compound; symmetry; theory; remark; result
amorphous hafnium silicon yttrium lanthanum oxide (Hf0.51Si0.24Y0.19La0.06O1.875); -; r2SCAN+rVV10; a learned potential made the glass; "vibrational contribution to the entropy at 300 K 2.32 k_B per atom; energy of zero-point motion 74.2 meV/atom"
Na3SbO3; I-43m; r2SCAN; -; "CV at 50 K 27.3 J/(mol K); CV at 100 K 75.6 J/(mol K); CV at 200 K 127.4 J/(mol K); CV at 298 K 148.4 J/(mol K); CV at 600 K 166.6 J/(mol K); CV at 1000 K 171.5 J/(mol K)"
Ag2Pt2S6U; C2/m, No. 12; r2SCAN; -; "distance to the convex hull 116 meV/atom; cohesive energy 4.30 eV per atom; DOS at EF 0.06 per eV per atom; band value of the electronic specific heat coefficient 1.4 mJ/(mol K²); calculated density 7.51 g/cc; heat of formation with spin-orbit effects included -0.641 eV per atom"
AsAuZr4; P4/mcc, No. 124; r2SCAN; -; "distance to the convex hull 61 meV/atom; cohesive energy 5.54 eV per atom; DOS at EF 0.69 per eV per atom; band value of the electronic specific heat coefficient 9.78 mJ/(mol K²); calculated density 8.60 g/cc; heat of formation with spin-orbit effects included -0.715 eV per atom"